First-principles data

r²SCAN predicts that tetragonal Pt3TiZn2 [#123] has a unit cell volume of 87.42 Å³ and a number of atoms in the cell of 6.
r2SCANh predicts that orthorhombic AsGaSi4 [#19] has a unit cell volume (Z = 4) of 517.9 Å³ and a volume per atom of 21.58 Å³.
MACE-MPA-0 (machine-learned potential) gives orthorhombic N10Ta5V [#38] a unit cell volume (32 atoms) of 402.9 Å³ and a volume per atom of 12.59 Å³.
HSE predicts that La2Ir4GaGe3 [P-4m2] has a unit cell volume of 185.6 Å³, a number of formula units Z of 1 and a volume per atom of 18.56 Å³.
MACE-MPA-0 (machine-learned potential) gives ζ-niobium(V) oxide a volume of the conventional unit cell of 359.7 Å³ and a number of atoms in the cell of 28.
PET-MAD-S 1.6 (machine-learned potential) predicts that Cu4CdZnSn2S8 [P-42m] has a unit cell volume of 329.0 Å³, a number of atoms in the cell of 16 and a volume per atom of 20.56 Å³.
GAM predicts that rhombohedral Al5As3N2 [#160] has a volume of the unit cell (hexagonal axes, Z = 3) of 543.9 Å³.
r2SCAN+rVV10 gives hexagonal Be3CuNa2P3 [#194] a unit-cell volume of 273.2 Å³, a number of atoms in the cell of 18 and a volume per atom of 15.18 Å³.
MACE-MPA-0 (machine-learned potential) gives orthorhombic LaPdSi [#43] a unit cell volume of 544.0 Å³ and a number of atoms in the cell of 24.
WC predicts that trigonal CNTa2Ti2 [#156] has a cell volume V of 77.94 Å³ and a number of formula units Z of 1.
HSE gives monoclinic Bi3SSe2Te3Tl3 [#8] a unit-cell volume (24 atoms) of 776.4 Å³.
HSE06+D3 predicts that rhombohedral As2SeTe2 [#166] has a volume of the conventional unit cell (hexagonal axes, Z = 3) of 369.9 Å³.